{"compound": "copper molybdate-III(111)", "system": "2 O termination above O, from the bulk band edges", "method": "HSE06", "surface ionization potential [eV]": 8.0}
{"compound": "tetragonal NdBi2O4I", "space_group": "P4/mmm", "system": "N(O) defect", "method": "r²SCAN with HSE06 band edges", "N_unpaired (q = +2)": 1, "N_unpaired (q = +1)": 0.00, "N_unpaired (q = 0)": 1, "N_unpaired (q = -1)": 0.00}
{"compound": "tetragonal Pd5HgZn2", "space_group": "I4/mmm", "method": "r²SCAN+rVV10", "crystallographic density Dx [g/cc]": 12.11, "decomposition energy (negative if stable) [meV per atom]": -16, "cohesive energy Ec [eV atom⁻¹]": 3.73, "density of states at the Fermi level [per eV per atom]": 0.22}
{"compound": "orthorhombic Zn2In2RhVO9", "space_group": "C222_1", "method": "HSE06", "ΔHf [eV atom⁻¹]": -1.7}